Simulation summary

Within r²SCAN+rVV10, thallium lanthanum zirconium sulfide (Tl3La3ZrS8) (R-3m, #166) is found to have a cell volume (hexagonal axes, 45 atoms) of 1318 Å³.
As3In5Se3 (Cm, #8) was studied in HSEsol, where its unit cell volume equals 625.7 Å³ and its number of atoms in the cell equals 22.
monoclinic copper germanium sulfide was studied in DFT-PBEsol, where its unit cell volume equals 430.8 Å³, its number of formula units Z equals 4 and its volume per atom equals 17.95 Å³.
elpasolite Cs2F6NaSc was studied in DFT-r2SCAN, where its cell volume (40 atoms) equals 686.8 Å³.
BGaP2 (R3m, #160) was studied in PET-MAD-S 1.6 (machine-learned potential), where its unit cell volume (hexagonal axes, Z = 3) equals 188.6 Å³ and its volume per atom equals 15.72 Å³.
molybdenum carbide (Mo3C2) (R-3c, #167) was studied in DFT-r2SCAN, where its conventional cell volume (hexagonal axes, Z = 6) equals 350.7 Å³.
Within WC, hcp ruthenium is found to have a cell volume (2 atoms) of 26.93 Å³.
Within r²SCAN+U, LiNiVF7 (C2221) is found to have a conventional cell volume of 439.2 Å³, a number of atoms in the cell of 40 and a volume per atom of 10.98 Å³.
Within DFT-r2SCAN, yttrium scandium sulfide (Y3ScS6) (R-3, #148) is found to have a unit-cell volume (hexagonal axes) of 1473 Å³ and a number of atoms in the cell of 60.
Within DFT-PBE, iron aluminum bismuth nitride (Fe6AlBiN2) (Fm-3m, #225) is found to have a cell volume V of 474.4 Å³ and a number of atoms in the cell of 40.
ZnCl2 (zinc chloride) (R-3m, #166) was studied in r²SCAN+rVV10, where its unit-cell volume (hexagonal axes) equals 188.5 Å³ and its number of formula units Z equals 3.
cesium magnesium chloride (Cs2MgCl4) (Pnma, #62) was studied in DFT-r2SCAN, where its unit cell volume equals 979.2 Å³, its number of atoms in the cell equals 28 and its volume per atom equals 34.97 Å³.
ordered SnTi0.5Zr0.5O3 (P4/mmm, #123) was studied in DFT-r2SCAN, where its cell volume V equals 131.5 Å³, its number of atoms in the cell equals 10 and its volume per atom equals 13.15 Å³.
GeLa2O7Si (Cm, #8) was studied in WC, where its unit-cell volume (Z = 2) equals 333.4 Å³ and its volume per atom equals 15.15 Å³.
Ni2AuSn (P4/mmm) was studied in MACE-MPA-0 (machine-learned potential), where its cell volume V equals 59.38 Å³ and its number of formula units Z equals 1.
Within DFT-PBEsol, the Fe-Co-Pt compound FeCo2Pt (I-4m2, #119) is found to have a conventional cell volume of 95.48 Å³ and a number of formula units Z of 2.